First-principles data

Crystal & Symmetry & Theory & Result \\
\hline
GaSnF$_5$ & Immm & r2SCAN + SOC & valence-band spin splitting Δ$_v$ 0.00 meV; valence-band spin-splitting strength α$_v$ 0.00 eV Å; conduction-band spin splitting 0.00 meV; conduction-band spin-splitting coefficient α 0.00 eV Å \\
K$_2$ZnSiO$_4$ & Pca2$_1$ & r2SCAN + SOC & valence-band spin splitting Δ$_v$ 0.00 meV; conduction-band spin splitting 0.00 meV \\
Li3TaO4 & P2/c & r2SCAN + SOC & valence-band spin splitting Δ$_v$ 0.00 meV; valence-band spin-splitting strength α$_v$ 0.00 eV Å; conduction-band spin splitting 0.00 meV; conduction-band spin-splitting coefficient α 0.00 eV Å \\
A-type Lu2O3 & P-3m1 & r2SCAN + SOC & valence-band spin splitting Δ$_v$ 0.00 meV; valence-band spin-splitting strength α$_v$ 0.00 eV Å; conduction-band spin splitting 0.00 meV; conduction-band spin-splitting coefficient α 0.00 eV Å \\
HgPdCl$_6$ & P-31c & r2SCAN + SOC & valence-band spin splitting Δ$_v$ 0.00 meV; valence-band spin-splitting strength α$_v$ 0.00 eV Å; conduction-band spin splitting 0.00 meV; conduction-band spin-splitting coefficient α 0.00 eV Å \\
Rb$_3$Pa$_3$UN$_8$ & R-3m & r2SCAN + SOC & valence-band spin splitting Δ$_v$ 0.00 meV; valence-band spin-splitting strength α$_v$ 0.00 eV Å; conduction-band spin splitting 0.00 meV; conduction-band spin-splitting coefficient α 0.00 eV Å \\
tetragonal Li2PbSiS4 & I-42m & r2SCAN + SOC & valence-band spin splitting Δ$_v$ 1 meV; conduction-band spin splitting 1500 meV \\
VN & I4$_1$md & r2SCAN + SOC & valence-band spin splitting Δ$_v$ 45 meV; conduction-band spin splitting 15 meV \\